PBEsol+DMFT predicts that CsVS2 (C2/c) has a long-time d-shell moment in the paramagnet (maximum over sites) of 1.153 Bohr magnetons, a highest instantaneous on-site magnetic moment of the d electrons of 2.047 Bohr magnetons and a m*/m_band of 2.689. DFT-r2SCAN predicts that the (011) facet of La3BiO7 (Cmcm) (outermost layer 2 O, subsurface O and 2 O) has a vertical relaxation of surface oxygen (negative towards the centre of the slab) of -0.98 Å. MACE-MPA-0 (machine-learned potential) predicts that hafnium germanate (HfGeO4) (C222_1) has a lowest optical phonon frequency at Γ (imaginary shown as negative) of -50.09 1/cm. r2SCAN+rVV10 predicts that Tl9InTe6 (I4/m) has an average QTAIM atomic volume of Tl of 28.7 Å^3, an average QTAIM atomic volume of In of 21.2 Å^3 and an average QTAIM atomic volume of Te of 37.9 Å^3. DFT-r2SCAN gives Sc3CuAl3Si2 (P-62m) an e-ph resistivity at 300 K (I ∥ ab) of 24.53 micro-ohm cm, a phonon-induced electrical resistivity in the c direction at 300 K of 50.13 micro-ohm cm, an electron-phonon coupling strength λ of 0.361 and an electron MFP at 300 K of 6.583 nm. r2SCAN+rVV10 and r2SCAN gives Bi2GeS4 (Pnma) a ν of the strongest IR band of 123 1/cm, a band strength A of the most intense IR absorption of 1987 km/mol, a total IR intensity of 5961 km/mol and a frequency of the highest polar LO mode of 315 1/cm. r2SCAN+rVV10 predicts that La6AgTe5 (C2/m) has an EFG tensor eigenvalue Vzz for Ag of -1.63 ×10²¹ V/m² and an Ag quadrupolar asymmetry parameter ηQ of 0.89. DFT-r2SCAN predicts that ZnGa5Al2 (P-1) has a V/N of 16.8 Å3/atom.